{"compound": "Zr5Mn4Ga", "space_group": "Pmmm", "method": "r²SCAN", "mean Bader charge (Zr) [e]": 0.78, "mean Bader charge (Mn) [e]": -0.68, "mean Bader charge (Ga) [e]": -1.20}